crystal  theory  cell volume V (Z = 10) [Å³]  volume per atom [Å³]
sigma-phase Nb$_{2}$Al  DFT (r2SCAN)  512.7  17.09